First-principles data

Formula	Space group	System	Theory	Remark	Total magnetic moment per atom [Bohr magnetons per atom]
Al5O3N3	Pmm2, orthorhombic	-	r2SCAN	-	0.00
orthorhombic germanium monosulfide	Pnma, orthorhombic	-	optB86b-vdW	-	0.00
Ti5CrRu4	P4/mmm, tetragonal	-	r2SCAN	-	0.14
U3ScSb5	P63/mcm, hexagonal	-	r²SCAN+rVV10	-	0.85
HfTi2Si	Cmcm, orthorhombic	-	r2SCAN	-	0.00
LaCo2In	Pmma, orthorhombic	-	r2SCAN	-	0.00
GdOsRhSi2	I-4m2	-	r2SCAN	-	0.00
SrSc2	I4/mmm, tetragonal	-	r2SCAN	-	0.00
V3Pd7	C2/m, monoclinic	AFM, alternating (010) planes	LDA	-	0.00
CrNbCN	R3m, rhombohedral	(11-20) surface, 9.2 Å thin film	HSE12s	-	0.50
Na2CrTi2Te6	P-1	-	r²SCAN+rVV10	-	0.36
HfGaSb	Fdd2, orthorhombic	-	r²SCAN+rVV10	-	0.00
Cs2Ac2NpSe6	C2/m, monoclinic	-	r²SCAN+rVV10	-	0.00
pseudowollastonite-type strontium germanate	-	-	r²SCANh	-	0.00
Rb2MnSnS4	I-4, tetragonal	-	r²SCAN+rVV10	-	0.00
CaZrO	P-3m1, trigonal	-	r2SCAN	the magnetic order is undecided	0.06